Mn2As [P4/nmm] / DFT (PBEsol) / unit-cell volume: 78.99 Å³ / number of atoms in the cell: 6 / volume per atom: 13.17 Å³
barium ferrate(VI) [Pnma] / r2SCAN meta-GGA / volume of the unit cell: 364.1 Å³ / number of atoms in the cell: 24